Formula	Space group	System	Method	Theoretical band gap in the photodiode [eV]
Bi2ZrO4F2	I4/mmm	wavelength: 248, thickness: 2000, diameter: 80, bias: 5, gap: HSE06, bands: semilocal	HSE06, with r²SCAN's spin-orbit correction	3.71